According to r2SCAN+rVV10, K4HfSe4 (P4_2/nmc, tetragonal) has a contribution of {001} to the surface area of the equilibrium crystal shape (ECS) of 1.4 %.